crystal & space group & system & theory & remark & defect formation energy with E$_{F}$ halfway between the VBM and CBM [eV] \\
\hline
Cu2GaAlO4 & P-3m1 & Si on Ga's site, in the growth that favours it most & r²SCAN with HSE06 band edges & - & 1.48 \\
BaCuSF & P4/nmm & La substitutional on Ba (LaBa), growth conditions giving the lowest defect formation energy & r²SCAN with HSE06 band edges & further charges may be stable & 1.00 \\
AuSbO$_{3}$ & C2/m & O interstitial (O$_\text{i}$), atomic chemical potentials pinned by the products of host decomposition & r²SCAN with HSE06 band edges & further charges may be stable; The perfect crystal gains by a distortion that a defect or a carrier set off in another calculation, so it is probably unstable at 0 K, and these numbers are for the undistorted form & 1.86 \\
CdZnGe$_{2}$P$_{4}$ & I-4 & H interstitial (H$_\text{i}$), growth conditions giving the lowest defect formation energy & r²SCAN with HSE06 band edges & - & 1.57 \\
Mg3ZnS4 & P-43m & S on Zn's site, in the growth that favours it most & r²SCAN with HSE06 band edges & - & 2.25 \\
perovskite BaSnO$_{3}$ & - & vacancy on the O sublattice (VO), growth conditions giving the lowest defect formation energy & r²SCAN with HSE06 band edges & further charges may be stable & -1.15 \\
Li2In2SiSe6 & Cc & In on Li's site, site 4a at 0.21 0.3 0.67, in the growth that favours it most & r²SCAN+rVV10 with HSE06 band edges & further charges may be stable & 0.62 \\
Sr$_{2}$BN$_{2}$F & Pnma & Tb substitutional on Sr (TbSr), Wyckoff 4c, x = 0.03, y = 0.25, z = 0.16, in the chemical potential limit that most favors the defect & r²SCAN with HSE06 band edges & - & -0.16 \\
BaSi2-type BaGe$_{2}$ & - & vacancy on the Ge sublattice (VGe), Wyckoff 4c, x = 0.42, y = 0.25, z = 0.59, in the chemical potential limit that most favors the defect & r²SCAN with HSE06 band edges & - & 0.70 \\
Sb$_{2}$Te$_{2}$S & R-3m & F substitutional on Te (FTe), growth conditions giving the lowest defect formation energy & r²SCAN+rVV10 with HSE06 band edges & - & 0.97 \\
Cu$_{2}$CdGeSe$_{2}$S$_{2}$ & C2 & Co substitutional on Cu (CoCu), growth conditions giving the lowest defect formation energy & r²SCAN with HSE06 band edges & further charges may be stable & 0.54 \\
Rb3GePSe7 & P-1 & Br on Se's site, site 2i at 0.47 0.48 0.7, in the growth that favours it most & r²SCAN+rVV10 with HSE06 band edges & - & 0.92 \\
Nb9O21(PO4) & I-4 & interstitial H, in the growth that favours it most & r²SCAN with HSE06 band edges & further charges may be stable; By its imaginary polar vibration the perfect crystal would distort at 0 K, and these numbers are for the undistorted form & -0.74 \\
YBiSe$_{3}$ & P2$_{1}$/m & N substitutional on Se (NSe), 2e site at (0.98, 0.25, 0.66), most favorable growth conditions for the defect & r²SCAN+rVV10 with HSE06 band edges & further charges may be stable & 2.11 \\
Y$_{4}$Hf$_{3}$O$_{12}$ & P-1 & O interstitial (O$_\text{i}$), growth conditions giving the lowest defect formation energy & r²SCAN with HSE06 band edges & - & -0.42 \\
Hf3TiO8 & P-1 & Cl on O's site, site 2i at 0.43 0.66 0.92, in the growth that favours it most & r²SCAN with HSE06 band edges & further charges may be stable & 1.39 \\
KBi$_{2}$CuS$_{4}$ & Cmc2$_{1}$ & Mg substitutional on Cu (MgCu), growth conditions giving the lowest defect formation energy & r²SCAN with HSE06 band edges & - & 0.42 \\
orthorhombic BiSbSe$_{3}$ & Pnma & Tb substitutional on Bi (TbBi), growth conditions giving the lowest defect formation energy & r²SCAN+rVV10 with HSE06 band edges & - & 0.24 \\
BaMg$_{2}$Sb$_{2}$ & P-3m1 & Er substitutional on Ba (ErBa), growth conditions giving the lowest defect formation energy & r²SCAN+rVV10 with HSE06 band edges & - & 0.39 \\
tetragonal SrTiO3 & I4/mcm & Sr on Ti's site, in the growth that favours it most & r²SCAN with HSE06 band edges & By its imaginary polar vibration the perfect crystal would distort at 0 K, and these numbers are for the undistorted form & 3.61 \\
monoclinic ZrO$_{2}$ & P2$_{1}$/c & Ta substitutional on Zr (TaZr), growth conditions giving the lowest defect formation energy & r²SCAN with HSE06 band edges & further charges may be stable & -1.17 \\
Ta$_{2}$Ni$_{3}$S$_{8}$ & Pbam & Cl substitutional on S (ClS), lattice site 4h, frac. coords 0.08 0.36 0.5, in the growth limit where the defect forms most readily & r²SCAN with HSE06 band edges & further charges may be stable & 0.29 \\
IrF$_{3}$ & R-3c & O substitutional on F (OF), growth conditions giving the lowest defect formation energy & r²SCAN with HSE06 band edges & - & 0.18 \\
GaAlSb2 & R3m & Si on Ga's site, in the growth that favours it most & r²SCAN+rVV10 with HSE06 band edges & - & 0.75 \\
InGa$_{3}$N$_{4}$ & P3m1 & N interstitial (N$_\text{i}$), atomic chemical potentials pinned by the products of host decomposition & r²SCAN with HSE06 band edges & - & 3.59 \\
Li$_{4}$P$_{2}$S$_{6}$ & P-3m1 & vacancy on the S sublattice (VS), Wyckoff 6i, x = 0.44, y = 0.56, z = 0.75, growth conditions giving the defect its lowest formation energy & r²SCAN with HSE06 band edges & further charges may be stable & 0.56 \\
rhombohedral BaTiO$_{3}$ & R3m & N substitutional on O (NO), growth conditions giving the lowest defect formation energy & r²SCAN with HSE06 band edges & - & 1.79 \\
MgZnSeS & P3m1 & Mg-on-Zn antisite (MgZn), growth conditions giving the lowest defect formation energy & r²SCAN with HSE06 band edges & Its formation energy is below zero at every Fermi level, so either the crystal takes up this defect in bulk, or a competing phase that would limit it isn't listed & -0.27 \\
SiC & P3m1 & Al substitutional on C (AlC), Wyckoff position 1c at (2/3, 1/3, 0.95), chemical potential limit giving the lowest defect formation energy & r²SCAN with HSE06 band edges & - & 7.19 \\
BaY2O4 & Pnma & F on O's site, site 4c at 0.38 0.25 0.52, in the growth that favours it most & r²SCAN with HSE06 band edges & - & -1.10 \\
α-SnSe & Pnma & Se-on-Sn antisite (SeSn), growth conditions giving the lowest defect formation energy & r²SCAN+rVV10 with HSE06 band edges & further charges may be stable & 1.66 \\
NaBS$_{2}$ & R-3c & F substitutional on S (FS), 18e site at (0.24, 0, 0.25), most favorable growth conditions for the defect & r²SCAN with HSE06 band edges & - & 1.23 \\